Simulation summary

Compound & Symmetry & Theory & Shear modulus of elasticity [GPa] & E [GPa] & Transverse contraction ratio & Calculated density [g cm⁻³] & K [GPa] & Universal anisotropy \\
\hline
Ta$_2$V$_3$Al & R$\bar{3}$m, rhombohedral & DFT (r2SCAN) & 77.4 & 205 & 0.32 & 9.96 & 192 & 0.43 \\